{"formula": "tetragonal YFe2BSi", "sg": "I4mm", "xc": "HSE06", "remark": "other calculations of this phase find no net moment", "total magnetic moment [μB per formula unit]": 5.57}
{"formula": "tetragonal EuAu2Al2", "sg": "P4/nmm", "xc": "PBE+U", "magnetic moment per formula unit [μB]": 0.00}